{"compound": "HfTi4N4", "space_group": "I4/m, tetragonal", "system": "interstitial F", "method": "DFT (r2SCAN)", "binding energy of a single interstitial F atom [eV]": 3.27, "ΔV on adding one F atom [Å³]": 3.8, "F-induced change in net cell magnetic moment (one atom added) [μ_B]": 0.00}